Calculated properties

Within r²SCAN+rVV10, the (210) surface of Ba2As2S5 in Pca21 (ending in Ba (out of Ba4S2) over S, S (out of AsS3), half a plane of S, AsS2 (out of AsS3), AsS2, Ba3S2 (out of Ba4S2) and As, from the bulk band edges) is found to have a conduction band minimum below the vacuum level of 3.2 eV.
The (10-1) surface of AgTiF6 in P-1 (ending in half a plane of Ag over F, from the bulk band edges) was studied in HSE06, where its conduction band minimum below the vacuum level equals 7.2 eV.
A (110) slab of In2SnTe in #122 (In-terminated, with SnTe beneath, from the bulk band edges) was studied in HSE06, where its conduction band minimum below the vacuum level equals 4.4 eV.
A (100) slab of trirutile CoO6Ta2 (terminated by 3 O, with CoTa2 beneath, from the bulk band edges) was studied in r²SCAN+U, where its conduction band minimum below the vacuum level equals 5.0 eV.
Within HSE06, a (10-1) slab of La2NiO6Sc in #14 (O-terminated, with O and O beneath, from the bulk band edges) is found to have a conduction band minimum below the vacuum level of 4.0 eV.
A (001) slab of BaTe2 in #62 (Te-terminated, with Te beneath, from the bulk band edges) was studied in HSE06, where its conduction band minimum below the vacuum level equals 4.6 eV.
The I_Br defect (next to 3 Mn) in a sheet of Br6Mn2Pb (substituted fraction x = 1/18) was studied in HSE03, where its conduction band minimum below the vacuum level equals 3.2 eV.
Within r2SCAN, a (010) slab of LaO4Y in #8 (LaO4Y-terminated, with LaO4Y beneath, from the bulk band edges) is found to have a conduction band minimum below the vacuum level of 0.6 eV.
A (110) slab of S4SnZr in #74 (slab thickness = 5.1 Å) was studied in rSCAN, where its conduction band minimum below the vacuum level equals 4.7 eV.
Within r2SCAN, a (110) slab of BaN2O2Si2 in #60 (SiN-terminated, with O beneath, from the bulk band edges) is found to have a conduction band minimum below the vacuum level of 1.7 eV.
Within HSE06, a (110) slab of AuSbTe in #15 (slab thickness = 8.4 Å) is found to have a conduction band minimum below the vacuum level of 4.2 eV.
Experimentally, O3SrTi (perovskite, Pm-3m) has a surface electron affinity of 4.1 eV. A (100) slab of O3SrTi in #99 (TiO2-terminated, with SrO beneath, from the bulk band edges) was studied in HSE06, where its conduction band minimum below the vacuum level equals 3.7 eV.
A (001) slab of ordered CaTe0.2Se0.8 in #87 (Ca5TeSe4-terminated, with Ca5TeSe4 beneath, from the bulk band edges) was studied in HSE06, where its conduction band minimum below the vacuum level equals 2.3 eV.
Within PBEsol+D3(BJ), a sheet of C3NH5Br is found to have a conduction band minimum below the vacuum level of 2.9 eV.
Measurements on CdS (P63mc) find a surface electron affinity of 4.5 eV (n-type). The (11-20) surface of CdS in R3m (4.1 Å film) was studied in HSE06, where its conduction band minimum below the vacuum level equals 3.5 eV.
A (211) slab of Cu2LuO4 in #88 (O-terminated, with LuO2 beneath, from the bulk band edges) was studied in HSE06, where its conduction band minimum below the vacuum level equals 4.8 eV.
A (110) slab of FeMnO6Si2 in #15 (O-terminated, with Mn beneath, from the bulk band edges) was studied in r²SCAN+U, where its conduction band minimum below the vacuum level equals 3.1 eV.
A (001) slab of tetragonal FOY (F-terminated, with Y beneath, from the bulk band edges) was studied in HSE06, where its conduction band minimum below the vacuum level equals 5.4 eV.
Within r²SCAN+rVV10, a (001) slab of orthorhombic Br3CsPb (terminated by a half-occupied layer of Br, with Pb beneath, from the bulk band edges) is found to have a conduction band minimum below the vacuum level of 3.4 eV.
Within HSE06, a (11-20) slab of N3ScW in #161 (terminated by a half-occupied layer of N, with a half-occupied layer of N and N beneath, from the bulk band edges) is found to have a conduction band minimum below the vacuum level of 4.4 eV.
Experimentally, S2Sn (P-3m1) has a surface electron affinity of 4.16 eV (single crystal, 300 K, slight surface contamination, possible band bending, XPS and IPES). Within HSE06, a (111) slab of S2Sn in #227 (terminated by a half-occupied layer of Sn, with 4 S beneath, from the bulk band edges) is found to have a conduction band minimum below the vacuum level of 4.7 eV.
Within HSE06, a (10-10) slab of Br3RbV in #194 (slab thickness = 19.0 Å) is found to have a conduction band minimum below the vacuum level of 1.4 eV.
A (10-10) slab of hexagonal CrSi2 (terminated by a half-occupied layer of Si, with Si beneath, from the bulk band edges) was studied in r2SCAN, where its conduction band minimum below the vacuum level equals 4.0 eV.
A (01-15) slab of Ba3Se8V2 in #166 (terminated by 3 Se, with Se beneath, from the bulk band edges) was studied in HSE06, where its conduction band minimum below the vacuum level equals 4.0 eV.